Calculated properties

Task: estimate the r2SCAN+U result for PbCoPuO6 in P-31c, trigonal.
Answer: magnetization M 0.00 μB/atom

Q: What does hybrid DFT (HSE06) give for Gd2WO6 in I-42m, tetragonal?
A: The magnetization M is 1.56 μB/atom.

Task: estimate the r2SCANh result for HgIn14Ge6S28 in P-1, triclinic.
Answer: magnetization M 0.00 μB/atom

Task: estimate the DFT (r2SCAN) result for BaLa5Ir3 in P2_1/m, monoclinic (remark: the magnetic order is undecided).
Answer: magnetization M 0.00 μB/atom